r2SCAN meta-GGA gives Ti8AlC4 in I4/m a mean on-site interatomic force constant (IFC) for Ti of 226 N/m, a mean on-site interatomic force constant (IFC) for Al of 74 N/m and a mean on-site interatomic force constant (IFC) for C of 256 N/m.
r2SCAN+rVV10 shifted to the HSE06 gap gives Na2PdTe2 in Cmc21 a calculated absorption onset relative to the band gap of 0.56 eV, a direct absorption onset at α = 10 μm⁻¹ of 1.84 eV, a coefficient of direct absorption for 589 nm light of 31 per μm and a η_max of an ideal 0.5 μm thick solar cell (direct transitions only) of 17.3 %.
r2SCAN+rVV10 predicts that ErOBr in P4/nmm (remark: 4f levels left out) has an energy above hull (E_hull) of 0.0 meV atom⁻¹ and a density of 7.43 g/cm^3.
r2SCAN+rVV10 gives C44H28LiN4 in P-1 a Nv at 300 K of 5.7e+20 cm⁻³ and a spacing between the uppermost valence band and the next one of like spin of 0.00 eV.
r2SCAN+rVV10 gives ScLa3Se4 in Cmmm a real part of the relative permittivity at 633 nm of -1.6 and an optical dielectric constant (imaginary part, 633 nm) of 2.4.
r2SCAN+rVV10 predicts that RbCsGeTe2Se in C2/m has an electric field gradient Vzz at Cs of 5.11 ×10²¹ V/m², an asymmetry parameter η of the Cs EFG tensor of 0.52, an abs(CQ) for Cs of 0.424 MHz, a highest Cs NQR frequency of 0.088 MHz, an electric field gradient Vzz at Rb of 2.40 ×10²¹ V/m² and an asymmetry parameter η of the Rb EFG tensor of 0.48.
evGW0@r2SCAN gives ordered Mg0.25Zn0.5Cd0.25Te0.5Se0.5 in Pm a calculated band gap of 1.86 eV.
r2SCAN meta-GGA gives SnPd3Ba3 in Cmcm an electron occupation of the 5p subshell per tin atom of 3.4 and a normalized first moment of the occupied Sn 5p projected density of states about EF of -2.02 eV.
r2SCAN meta-GGA gives RhCoTi2 in P4/mmm a Ti 3d projected DOS at the Fermi level (states/eV per Ti atom) of 0.95, a Co 3d projected DOS at the Fermi level (states/eV per Co atom) of 0.23 and a Rh 4d projected DOS at the Fermi level (states/eV per Rh atom) of 0.48.
r2SCAN meta-GGA predicts that Bi3Au4Ca4As in Imm2 has a minimum optical phonon frequency ω_min at the Γ point (imaginary modes negative) of -46.40 1/cm.
r2SCAN meta-GGA gives Na2(BrO3)(ClO3) in P21 an energy above hull (E_hull) of 127 meV atom⁻¹, an atomization energy per atom of 2.85 eV/atom and a density of 2.95 g/cm^3.
HSE06 hybrid DFT gives ordered Ba0.25Sr0.75O2 in Fmmm an a-axis lattice constant of 8.541 Å, a b lattice parameter of 8.976 Å, a lattice parameter c of 10.00 Å, a density of 4.575 g/cm^3, a ⟨dNN⟩ of 1.849 Å and a shortest bond length from Sr to its first coordination sphere of 2.510 Å.
r2SCAN with HSE06 band edges gives a Cr-for-Ga substitution in ordered AgIn0.5Ga0.5S2 in I-4 (at the allowed chemical potentials that minimize its formation energy) (remark: further charges may be stable) a formation energy with the Fermi level at midgap of 1.18 eV.
r2SCAN meta-GGA predicts that PtYGe2 in Immm has a plasma frequency of 3.41 eV, a root-mean-square Fermi velocity of 5.60 ×10⁵ m/s, a ρλ of 25.7 ×10⁻¹⁶ Ω m², a plasma frequency along the direction where it is lowest of 2.42 eV, a maximum plasma frequency of 4.15 eV and a product of bulk resistivity and mean free path (ρ0λ) along the optimal axis of 18.5 ×10⁻¹⁶ Ω m².
rVV10 gives a sheet of InGaSe3 in P21/m (1 layer) a cleavage energy Ecl of 0.32 J m-2.
Meep, on r2SCAN gives PtSrSi in P-6m2 a wire-grid polarizer extinction ratio at 365 nm of 12.0 dB and a 365 nm transmittance as a wire-grid polarizer of 59 %.
r2SCAN meta-GGA gives Sc4Rh3Al16 in P4/mmm a mean atomic volume of 17.0 Å³/atom.
SevenNet-l3i5 (machine-learned potential) predicts that CoIr9Ru2 in P4/mmm has a mean atomic volume of 14.2 Å³/atom.
DFT (PBEsol) predicts that Ga7NP6 in I-4m2 has a minimum optical phonon frequency ω_min at the Γ point (imaginary modes negative) of 60.52 1/cm.
PET-OMat-S (machine-learned potential) gives BeZnPb2P2As2 in P1 a compression modulus of 55 GPa.
r2SCAN meta-GGA predicts that ordered Ba0.5Ca0.5SO4 in P-3m1 has an abs(CQ) for Ca of 2.24 MHz, a highest Ca NQR frequency of 0.481 MHz, an electric field gradient Vzz at S of -0.99 ×10²¹ V/m², an asymmetry parameter η of the S EFG tensor of 0.00, an abs(CQ) for S of 1.66 MHz and a highest S NQR frequency of 0.829 MHz.
DFT (PBEsol) predicts that LaK2RbBr6 in R3 (-0.5% (0001) biaxial strain) has a minimum optical phonon frequency ω_min at the Γ point (imaginary modes negative) of 33.53 1/cm, a one-third of the trace of the high-frequency dielectric tensor of 2.732, a mean long-wavelength refractive index of 1.653 and a linear birefringence (e-ray index minus o-ray index) of -0.001.
r2SCAN meta-GGA predicts that NiSb2 on SiGe(001) has an interface energy of 0.76 J m-2.
r2SCAN meta-GGA gives Zn3Fe in Pm-3m a logarithmic volume derivative of the magnetic moment of 1.03 and a hydrostatic bulk modulus of 119 GPa.